Crystal & Symmetry & System & Method & Minimum optical phonon frequency ω$_{min}$ at the Γ point (imaginary modes negative) [cm-1] \\
\hline
TiClI3 & P63mc & - & rVV10 & 10.93 \\
CaWO4 & I41/a & at 3 GPa & r2SCAN & 83.62 \\
bismuth selenide chloride & Pmmn, no. 59 & - & rVV10 & -48.52 \\
Sr4GeTeI2 & P2/m & +1.5% uniaxial strain along [100] & PBEsol & 32.69 \\
Co$_4$ZrTaSi$_4$ & Cmmm, no. 65 & -1.6% biaxial strain in the (001) plane & r2SCAN & 101.8 \\
B20 RuGe & P213 & -3% uniaxial strain along [001] & r2SCAN & 115.3 \\
Li$_3$LaSb$_2$ & P$\bar{3}$m1, no. 164 & - & PBEsol & 86.65 \\
Cr$_3$Mo$_2$WB$_6$ & C2, no. 5 & on the lattice of Ta3Mo2WB6 & r2SCAN & 139.0 \\
TiCoAl$_5$ & P4/mmm, no. 123 & - & HSE06 & 195.1 \\
Pb$_2$HfSe$_4$ & I4/mmm, no. 139 & - & MACE-MPA-0 (machine-learned potential) & -77.96 \\
SnGe$_3$C$_2$ & Cm, no. 8 & at 4 GPa & r2SCAN & 74.58 \\
Al2S2Se & Cc & - & HISS+SOC & 76.41 \\